AgZnVO<sub>4</sub> in I-4, substitutional Al impurity at the Zn site (Al<sub>Zn</sub>); DD-RSH-CAM (remark: further charges may be stable); ε(+1/0) − E<sub>v</sub> 3.54 eV; E<sub>c</sub> − ε(+1/0) 2.07 eV